According to HSE06, Nb4AsP3 (Pmm2) has a ΔHf of -1.1 eV per atom. At the r2SCAN level, Ni3Cu (Pmmn) shows a resistivity × MFP, worst axis of 10.2 ×10⁻¹⁶ Ω m² and a current spin polarisation P of 63 %. At the HSE06 with spin–orbit coupling level, free carriers (electrons) in La3GaO6 (Cmc2_1) shows a Seebeck coefficient α for a doping density of 1e+18/cm³ at room temperature of -416 μV/K, a Seebeck coefficient α for a doping density of 1e+19/cm³ at room temperature of -225 μV/K, a Seebeck coefficient α for a doping density of 1e+20/cm³ at room temperature of -76 μV/K and a Seebeck coefficient α for a doping density of 1e+21/cm³ at room temperature of -21 μV/K. At the r2SCAN level, Rb5Tc2O6 (C2/c) shows an E above hull of 0.0 meV atom⁻¹, a cohesive energy of 4.17 eV per atom and a density ρ of 4.33 g/cm³.